Simulation summary

Compound  Space group  Method  Wavelength of the dip in reflectivity [nm]  R<sub>min</sub> at the reflectivity dip [%]
magnesium iridium arsenide MgIrAs  P-62m, No. 189  r2SCAN  440  34
BaCa3Ni  Pm-3m  r2SCAN  530  46